Fe5Al8 (space group I-43m)
functional: r²SCAN
remark: metallic, and in good metals electrons carry most of the heat
bulk over shear modulus: 2.41
longitudinal sound speed: 6.55 km/s
transverse sound speed: 3.39 km/s
mean sound speed: 3.79 km/s
Debye temperature: 479 K
minimum lattice thermal conductivity: 1.3 W/(m K)

Fe-Rh-Ir compound FeRh₂Ir₅ (space group I4/mmm, no. 139)
functional: r²SCAN
remark: metallic, and in good metals electrons carry most of the heat
bulk over shear modulus: 1.74
longitudinal sound speed: 5.54 km/s
transverse sound speed: 3.16 km/s
mean sound speed: 3.51 km/s
Debye temperature: 435 K
minimum lattice thermal conductivity: 1.1 W/(m K)

Ba-Mg-Rh-Sn compound Ba₂MgRh₄Sn₃ (space group P4̄m2, no. 115)
functional: r²SCAN
remark: metallic, and in good metals electrons carry most of the heat
bulk over shear modulus: 2.77
longitudinal sound speed: 4.05 km/s
transverse sound speed: 2.00 km/s
mean sound speed: 2.24 km/s
Debye temperature: 235 K
minimum lattice thermal conductivity: 0.55 W/(m K)

C₆H₆IN (space group P3₂, no. 145)
functional: r2SCAN+rVV10
bulk over shear modulus: 2.27
longitudinal sound speed: 2.80 km/s
transverse sound speed: 1.47 km/s
mean sound speed: 1.65 km/s
Debye temperature: 218 K
minimum lattice thermal conductivity: 0.63 W/(m K)

manganese chromium titanium selenide (MnCr₂TiSe₆) (space group R3, no. 146)
functional: r²SCAN
bulk over shear modulus: 2.09
longitudinal sound speed: 4.79 km/s
transverse sound speed: 2.59 km/s
mean sound speed: 2.89 km/s
Debye temperature: 313 K
minimum lattice thermal conductivity: 0.73 W/(m K)

C9H6O2 (space group P-1)
functional: r2SCAN+rVV10
bulk over shear modulus: 2.33
longitudinal sound speed: 3.84 km/s
transverse sound speed: 2.01 km/s
mean sound speed: 2.24 km/s
Debye temperature: 313 K
minimum lattice thermal conductivity: 0.96 W/(m K)

YbB6 (space group Pm-3m)
functional: r²SCAN
bulk over shear modulus: 1.79
longitudinal sound speed: 7.02 km/s
transverse sound speed: 3.97 km/s
mean sound speed: 4.42 km/s
Debye temperature: 612 K
minimum lattice thermal conductivity: 1.8 W/(m K)
lab value: Debye temperature = 450 K (diffraction, x-ray)

AuGaTe2 (space group I-42d)
functional: r2SCAN+rVV10
bulk over shear modulus: 2.72
longitudinal sound speed: 3.40 km/s
transverse sound speed: 1.69 km/s
mean sound speed: 1.90 km/s
Debye temperature: 183 K
minimum lattice thermal conductivity: 0.39 W/(m K)